C11H14N2O3 (P1); HSE06; computed E_gap 3.44 eV
Ag3VSe4 (Ima2); HSE06; computed E_gap 0.00 eV